DFT results

[vdW-DF-cx] BN [Fmm2], +1% strain applied along the [010] axis: lowest ω_opt(Γ) (< 0 if imaginary) = 707.8 cm⁻¹
[PET-OMat-S (machine-learned potential)] MoSi2-type Hf₂Cu [I4/mmm]: lowest ω_opt(Γ) (< 0 if imaginary) = 121.4 cm⁻¹
[PBE] ordered Hg₀.₅Zn₀.₅Se [R3m]: lowest ω_opt(Γ) (< 0 if imaginary) = 32.84 cm⁻¹
[PET-OMat-S (machine-learned potential)] HfN [P6₃/mmc], fixed NbN cell: lowest ω_opt(Γ) (< 0 if imaginary) = 127.4 cm⁻¹